DFT results

Q: What does r2SCAN give for orthorhombic CaMg2In (Pmmn, No. 59)?
A: The unscreened plasma energy of free electrons is 3.75 eV, the least unscreened plasma energy over polarisations is 3.23 eV, the lowest plasmon is 10.84 eV, the plasmonic quality −ε1/ε2 at 633 nm is 0.42, the sunlight absorbed by an opaque piece is 35 % and the daylight through a 10 nm film is 21 %.

Q: What does r2SCAN with HSE06 band edges give for the point defect Vac_{O} in trigonal Cu2InGaO4 (P-3m1, No. 164) (2d position, fractional coordinates 1/3, 2/3, 0.1, growth conditions that best promote this defect) (remark: further charges may be stable)?
A: The formation energy with Fermi level in mid gap is 2.44 eV.

Q: What does r2SCAN with HSE06 band edges give for the point defect Sb_{Te} in tetragonal Sc2TeO6 (scandium tellurate) (P42/mnm, No. 136) (remark: further charges may be stable)?
A: The transition level above valence band (0/-1) is 0.61 eV and the transition level below conduction band (0/-1) is 3.74 eV.

Q: What does r2SCAN+SOC give for tetragonal CuHg2BS4 (I-4, No. 82) (+0.75% [100] uniaxial strain)?
A: The computed band gap is 0.40 eV.